Simulation summary

Cs2CrCl5 (space group #123) by r²SCAN+U+rVV10 => computed lowest direct bandgap 1.97 eV
CrO(PO4) (space group #62) by HSE06 => computed lowest direct bandgap 3.24 eV
PrHI2 (space group #160) by r²SCAN+rVV10 (remark: 4f levels left out) => computed lowest direct bandgap 3.49 eV, computed band gap with SOC 3.05 eV, computed direct gap E_g,dir with spin-orbit coupling included 3.34 eV
Rb2TbSbTe4 (space group #10) by r²SCAN+rVV10 (remark: 4f levels left out) => computed lowest direct bandgap 1.53 eV